First-principles data

- Ba2Cd2O2SeS (P3m1): r2SCAN+rVV10 electron mass (in the ab plane) 0.22 m_e, electron mass (along c) 0.47 m_e
- Sr2TeS (P4/mmm): r2SCAN+rVV10 shifted to the HSE06 gap refractive index at long wavelengths 2.22, electronic permittivity 4.91, refractive index at 589 nm 2.35, birefringence at long wavelengths 0.014, birefringence at 589 nm 0.025, onset of direct absorption at 1 per μm 3.01 eV
- Rb3Na2UF9 (P-3m1): r2SCAN+U electrons per atom (filled shells, Rb 4p) 6.0, band centre from the valence band top (filled shells, Rb 4p) -9.87 eV, electrons per atom (filled shells, U 6d) 1.2, band centre from the valence band top (filled shells, U 6d) -5.67 eV, electrons per atom (filled shells, U 5f) 2.7, band centre from the valence band top (filled shells, U 5f) -1.34 eV
- Li2PuF6 (P-31m): r2SCAN formation energy -3.58 eV per atom
- Sr3LaBi3 (R3c), temperature: 300: derived from AMSET without the carriers' screening of phonons (r2SCAN's bands fitted to HSE06's, with spin-orbit coupling), and from the phonons' Boltzmann equation (r2SCAN+rVV10) peak figure of merit with electrons at 600 K for the lattice scaled from 300 K 0.49
- AlIrO4 (I4_1md): r2SCAN bulk over shear modulus 1.95, longitudinal sound speed 7.25 km/s, transverse sound speed 4.00 km/s, mean sound speed 4.46 km/s, Debye temperature 622 K, minimum lattice thermal conductivity 1.9 W/(m K)
- Ba2LaReO6 (Fm-3m): r2SCAN sizes of spin moments (with spin-orbit coupling, Re) 0.87 μB, net spin moment (with spin-orbit coupling) 1.94 μB per formula unit
- ZnAl2GeO6 (P-3m1): r2SCAN+D3(BJ) formation energy -2.40 eV per atom